Computed values

Calculations on NbMo (space group Imma) with r²SCAN yield a convex hull distance ΔE$_{hull}$ of 9 meV per atom, a cohesive energy per atom of 6.15 eV/atom, a density of states at the Fermi level of 0.55 per eV per atom, a γ$_{bare}$ of 2.58 mJ/(mol K²) and a ρ of 9.38 g cm⁻³. Experimentally, Nb0.5Mo0.5 (alloy, bcc, Im-3m) has a Sommerfeld coefficient of 2.01 mJ/(mol K²).
Calculations on Ba$_3$Ca$_4$Mg (space group P4/mmm, tetragonal) with r²SCAN yield a convex hull distance ΔE$_{hull}$ of 34 meV per atom, a cohesive energy per atom of 2.01 eV/atom, a density of states at the Fermi level of 0.80 per eV per atom, a γ$_{bare}$ of 15.04 mJ/(mol K²) and a ρ of 2.55 g cm⁻³.
Calculations on Au6Zn6Ga (space group P6/mmm) with r²SCAN yield a convex hull distance ΔE$_{hull}$ of 93 meV per atom, a cohesive energy per atom of 2.61 eV/atom, a density of states at the Fermi level of 0.25 per eV per atom, a γ$_{bare}$ of 7.7 mJ/(mol K²), a ρ of 12.84 g cm⁻³ and a formation energy per atom including spin-orbit coupling of -0.135 eV/atom.
With r²SCAN, we obtain for half-Heusler UPtSn a convex hull distance ΔE$_{hull}$ of 0.0 meV per atom, a cohesive energy per atom of 5.57 eV/atom, a density of states at the Fermi level of 0.31 per eV per atom, a γ$_{bare}$ of 2.22 mJ/(mol K²), a ρ of 12.38 g cm⁻³ and a formation energy per atom including spin-orbit coupling of -0.789 eV/atom. In the lab, UPtSn (F-43m) shows a Sommerfeld coefficient of 10.89 mJ/(mol K²) (MgAgAs type).